Calculated properties

O2Po in Fm-3m; r²SCAN with HSE06 band edges; p type limit above valence band 1.25 eV; n type limit below conduction band 0.56 eV
cubic BaO (100) on top of palmierite-type Ba3P2O8 (01-15); r²SCAN+rVV10; work of separation 0.647 J/m²; shortest distance across 2.48 Å; interface dipole -1.30 eV
AsPd2Se3 in C2/m; DFT-r2SCAN; states at the Fermi level per eV per atom of its element (Pd 4d) 0.30; states at the Fermi level per eV per atom of its element (As 4s) 0.056; states at the Fermi level per eV per atom of its element (As 4p) 0.46; states at the Fermi level per eV per atom of its element (Se 4p) 0.29
F6PbZn in R-3; r²SCAN shifted to the HSE06 gap; refractive index at long wavelengths 1.60; electronic permittivity 2.56; refractive index at 589 nm 1.63; birefringence at long wavelengths 0.011; birefringence at 589 nm 0.013; Abbe number 31